Simulation summary

We ran r2SCAN meta-GGA on HfCo2Au (P4/mmm, #123) and found that its unscreened plasma energy of free electrons is 3.01 eV, its least unscreened plasma energy over polarisations is 2.77 eV, its lowest plasmon is 14.74 eV, its sunlight absorbed by an opaque piece is 43 %, its daylight through a 10 nm film is 11 % and its width of hyperbolic range is 0.00 eV.
When Se vacancy in CdAlAsSe (R3m) (in the growth that favours it most) is calculated with r2SCAN+rVV10 with HSE06 band edges, the formation energy with Fermi level in mid gap is 1.11 eV.
We ran r2SCAN meta-GGA on K3Cm(PO4)2 (P21/m) and found that its calculated band gap with spin-orbit coupling is 3.78 eV.
We ran vdW-DF3-opt2 on LaPt2Zn2 (P4/mmm, #123) and found that its formation energy is -0.8 eV per atom.
We ran r2SCAN meta-GGA on ScTi2Nb (P4/mmm, #123) (remark: metallic, and in good metals electrons carry most of the heat) and found that its bulk over shear modulus is 3.05, its longitudinal sound speed is 5.07 km/s, its transverse sound speed is 2.42 km/s, its mean sound speed is 2.73 km/s, its Debye temperature is 302 K and its minimum lattice thermal conductivity is 0.76 W/(m K).
We ran r2SCAN meta-GGA on SrCaAl4O8 (Imm2, #44) and found that its calculated band gap is 5.0 eV.
We ran r2SCAN meta-GGA on CsK4Cu3F12 (Im-3, #204) and found that its plasma frequency is 0.24 eV, its rms Fermi velocity is 0.18 ×10⁵ m/s, its resistivity times mean free path is 162 ×10⁻¹⁶ Ω m² and its spin polarisation of current is 100 %.
We ran r2SCAN meta-GGA on CoNiPd (C2/m, #12) and found that its electrons per atom (filled shells, Co 3d) is 7.7, its band centre from the Fermi level (filled shells, Co 3d) is -2.97 eV, its electrons per atom (filled shells, Ni 3d) is 8.8, its band centre from the Fermi level (filled shells, Ni 3d) is -2.14 eV, its electrons per atom (filled shells, Pd 4d) is 9.3 and its band centre from the Fermi level (filled shells, Pd 4d) is -3.46 eV.
When WRh6Sb (P4/mmm, #123) is calculated with r2SCAN meta-GGA, the mean Bader basin volume (W) is 12.8 Å³, the mean Bader basin volume (Rh) is 14.7 Å³ and the mean Bader basin volume (Sb) is 15.9 Å³.
We ran r2SCAN meta-GGA on Nb3Mn8Al (Cm, #8) and found that its states at the Fermi level per eV per atom of its element (Nb 4d) is 0.88, its states at the Fermi level per eV per atom of its element (Mn 3d) is 0.57 and its states at the Fermi level per eV per atom of its element (Al 3p) is 0.17.
When the (100) face of BaMgZn2 (Pnma, #62) is calculated with r2SCAN meta-GGA, the work function is 3.2 eV.
We ran r2SCAN meta-GGA on gadolinium aluminum garnet (Gd3Al5O12) and found that its quadrupole coupling size (O) is 1.81 MHz and its highest NQR line (O) is 0.494 MHz.